CuNb2O6 (copper niobate) (space group P-1) was studied in r2SCAN+U, where its mean net atomic charge of Cu from Bader analysis equals 1.31 e, its mean net atomic charge of Nb from Bader analysis equals 2.82 e and its mean net atomic charge of O from Bader analysis equals -1.16 e.